- CsRbPb2Cl3IBr2 in Pmm2: rev-vdW-DF2 (remark: doubtful: it includes the strain energy of another functional's geometry) formation energy referenced to the Pmm2 phases of Cs₂Pb₂Cl₃IBr₂ and Rb₂Pb₂Cl₃IBr₂ 1.062 meV/atom